Calculated properties

BaAg2ZnGe in Imm2 by DFT-HSE06 → formation energy -0.23 eV per atom
KNdW2O8 in C2/m, at a temperature of 300 K by DFT-r2SCAN → lattice heat conductivity 2.7 W/(m K), κ_lat without phonon-isotope scattering 2.7 W/(m K), lattice thermal conductivity at a crystallite size of 100 nm 2.0 W/(m K), lattice thermal diffusivity (D_lat) 1.2 mm²/s, volumetric heat capacity at constant volume 2.26 MJ/(m³ K), heat-capacity-weighted anharmonic linewidth (% of frequency) 2.3